{"compound": "Be₃AlN₃", "space_group": "P6₃/mmc, no. 194", "system": "Hᵢ", "method": "r2SCAN", "change in the cell's net magnetic moment due to a single hydrogen interstitial [μ_B]": 1}